DFT results

r2SCAN + SOC gives mobile electrons in orthorhombic ZrGeTe4 (space group Cmc21) (remark: The undoped crystal's own electrons and holes change the coefficient by 10 μV/K or more up to 10¹⁹ per cm³ at 600 K and up to 10¹⁹ at 900 K, and the second set's often at heavier doping and lower temperature too. Those values hang on the gap, and on giving electrons and holes the same relaxation time. r2SCAN usually makes a gap too narrow. HSE06 gives these bands a gap of 0.62 eV) a S (300 K, doping 1e+18 cm⁻³) of -456 μV K⁻¹, a S (300 K, doping 1e+19 cm⁻³) of -264 μV K⁻¹, a S (300 K, doping 1e+20 cm⁻³) of -117 μV K⁻¹ and a S (300 K, doping 1e+21 cm⁻³) of -30 μV K⁻¹.

r2SCAN + SOC gives hole-type charge carriers in monoclinic Pd2Ni2TiZr2As4 (space group Pm) (remark: The undoped crystal's own electrons and holes change the coefficient by 10 μV/K or more up to 10²⁰ per cm³ at 300 K, up to 10²¹ at 600 K and up to 10²¹ at 900 K, and the second set's often at heavier doping and lower temperature too. Those values, of which some even have their sign reversed, hang on the overlap, and on giving electrons and holes the same relaxation time. r2SCAN can close a real gap. HSE06 gives these bands no gap) a S (300 K, doping 1e+18 cm⁻³) of -1 μV K⁻¹, a S (300 K, doping 1e+19 cm⁻³) of 0 μV K⁻¹, a S (300 K, doping 1e+20 cm⁻³) of 10 μV K⁻¹ and a S (300 K, doping 1e+21 cm⁻³) of 39 μV K⁻¹.

HSE06 + SOC predicts that mobile electrons in norsethite BaMgC2O6 (space group R-3c) has a S (300 K, doping 1e+18 cm⁻³) of -497 μV K⁻¹, a S (300 K, doping 1e+19 cm⁻³) of -302 μV K⁻¹, a S (300 K, doping 1e+20 cm⁻³) of -136 μV K⁻¹ and a S (300 K, doping 1e+21 cm⁻³) of -42 μV K⁻¹.

r2SCAN + SOC gives mobile electrons in orthorhombic CuLaBaTeSe2 (space group Cmcm) a S (300 K, doping 1e+18 cm⁻³) of -455 μV K⁻¹, a S (300 K, doping 1e+19 cm⁻³) of -260 μV K⁻¹, a S (300 K, doping 1e+20 cm⁻³) of -95 μV K⁻¹ and a S (300 K, doping 1e+21 cm⁻³) of -22 μV K⁻¹.

r2SCAN + SOC gives mobile electrons in monoclinic V2PdO6 (space group C2/c) (remark: The undoped crystal's own electrons and holes change the coefficient by 10 μV/K or more up to 10¹⁸ per cm³ at 600 K and up to 10¹⁹ at 900 K, and the second set's often at heavier doping and lower temperature too. Those values, of which some even have their sign reversed, hang on the gap, and on giving electrons and holes the same relaxation time. r2SCAN usually makes a gap too narrow. HSE06 gives these bands a gap of 1.99 eV) a S (300 K, doping 1e+18 cm⁻³) of -602 μV K⁻¹, a S (300 K, doping 1e+19 cm⁻³) of -405 μV K⁻¹, a S (300 K, doping 1e+20 cm⁻³) of -223 μV K⁻¹ and a S (300 K, doping 1e+21 cm⁻³) of -97 μV K⁻¹.

r2SCAN + SOC predicts that mobile electrons in tetragonal AuCl (space group I41/amd) has a S (300 K, doping 1e+18 cm⁻³) of -271 μV K⁻¹, a S (300 K, doping 1e+19 cm⁻³) of -106 μV K⁻¹ and a S (300 K, doping 1e+20 cm⁻³) of -24 μV K⁻¹.

r2SCAN + SOC predicts that hole-type charge carriers in monoclinic Cd2MgTe3 (space group Cc) has a S (300 K, doping 1e+18 cm⁻³) of 499 μV K⁻¹, a S (300 K, doping 1e+19 cm⁻³) of 303 μV K⁻¹, a S (300 K, doping 1e+20 cm⁻³) of 129 μV K⁻¹ and a S (300 K, doping 1e+21 cm⁻³) of 38 μV K⁻¹.

HSE06 + SOC predicts that mobile electrons in rhombohedral ordered ZnTe0.25Se0.75 (space group R3m) has a S (300 K, doping 1e+18 cm⁻³) of -242 μV K⁻¹, a S (300 K, doping 1e+19 cm⁻³) of -87 μV K⁻¹ and a S (300 K, doping 1e+20 cm⁻³) of -23 μV K⁻¹.

r2SCAN + SOC gives hole-type charge carriers in cubic PbCa3 (space group Pm-3m) (remark: The undoped crystal's own electrons and holes change the coefficient by 10 μV/K or more up to 10²⁰ per cm³ at 300 K, up to 10²¹ at 600 K and up to 10²¹ at 900 K, and the second set's often at heavier doping and lower temperature too. Those values, of which some even have their sign reversed, hang on the overlap, and on giving electrons and holes the same relaxation time. r2SCAN can close a real gap. HSE06 gives these bands no gap) a S (300 K, doping 1e+18 cm⁻³) of -15 μV K⁻¹, a S (300 K, doping 1e+19 cm⁻³) of -14 μV K⁻¹, a S (300 K, doping 1e+20 cm⁻³) of -9 μV K⁻¹ and a S (300 K, doping 1e+21 cm⁻³) of 61 μV K⁻¹.

r2SCAN + SOC gives hole-type charge carriers in hexagonal TiS2 (space group P63mc) (remark: The undoped crystal's own electrons and holes change the coefficient by 10 μV/K or more up to 10¹⁸ per cm³ at 300 K, up to 10²⁰ at 600 K and up to 10²⁰ at 900 K, and the second set's often at heavier doping and lower temperature too. Those values hang on the gap, and on giving electrons and holes the same relaxation time. r2SCAN usually makes a gap too narrow. HSE06 gives these bands a gap of 0.68 eV) a S (300 K, doping 1e+18 cm⁻³) of 271 μV K⁻¹, a S (300 K, doping 1e+19 cm⁻³) of 231 μV K⁻¹, a S (300 K, doping 1e+20 cm⁻³) of 104 μV K⁻¹ and a S (300 K, doping 1e+21 cm⁻³) of 37 μV K⁻¹.

r2SCAN + SOC gives mobile electrons in triclinic GaInZnTe2Se2 (space group P1) a S (300 K, doping 1e+18 cm⁻³) of -265 μV K⁻¹, a S (300 K, doping 1e+19 cm⁻³) of -104 μV K⁻¹ and a S (300 K, doping 1e+20 cm⁻³) of -61 μV K⁻¹.

HSE06 + SOC gives hole-type charge carriers in orthorhombic YBa2GeS5 (space group Cmc21) a S (300 K, doping 1e+18 cm⁻³) of -7 μV K⁻¹, a S (300 K, doping 1e+19 cm⁻³) of -5 μV K⁻¹, a S (300 K, doping 1e+20 cm⁻³) of -3 μV K⁻¹ and a S (300 K, doping 1e+21 cm⁻³) of -1 μV K⁻¹.